r2SCAN+U run on NiInPuO6 (P-31c, no. 163) finished: E above hull = 138 meV per atom, calculated density = 7.80 g/cm3
r2SCAN run on Li8ThO6 (R-3, no. 148) finished: E above hull = 59 meV per atom, crystal binding energy relative to isolated atoms = 4.74 eV atom⁻¹, calculated density = 4.18 g/cm3, formation energy per atom including spin-orbit coupling = -2.367 eV atom⁻¹